## NbNi2Pd (space group Pmmn)
r2SCAN meta-GGA results
E_hull: 58 meV per atom
cohesive energy (E_coh): 5.24 eV atom⁻¹
total DOS at the Fermi energy: 0.64 per eV per atom
unenhanced Sommerfeld coefficient γ: 6.04 mJ/(mol K²)
calculated density: 9.98 g cm⁻³

## LaRuGa2 (space group Pnma)
r2SCAN meta-GGA results
E_hull: 0.0 meV per atom
cohesive energy (E_coh): 4.62 eV atom⁻¹
total DOS at the Fermi energy: 0.21 per eV per atom
unenhanced Sommerfeld coefficient γ: 2.00 mJ/(mol K²)
calculated density: 7.92 g cm⁻³